Calculated properties

Q: What does r²SCAN with HSE06 band edges give for strontium at the silver position in chalcopyrite AgGaSe2 (in the growth that favours it most) (remark: further charges may be stable)?
A: The defect formation energy with EF halfway between the VBM and CBM is 1.16 eV.

Q: What does HSE06 with spin–orbit coupling give for conduction electrons in BaAgGaF6 [P312]?
A: The maximum PF/τ at 300 K is 3.2 ×10¹⁰ W/(m K² s), the maximum PF/τ at 600 K is 8.8 ×10¹⁰ W/(m K² s) and the maximum PF/τ at 900 K is 16 ×10¹⁰ W/(m K² s).